- orthorhombic GaPdDy [Pnma]: r2SCAN rigidity modulus 26.4 GPa, tensile modulus 73.0 GPa, ν 0.38, crystal density 9.67 g/cm^3, bulk modulus (K) 104 GPa, universal elastic anisotropy index 1.5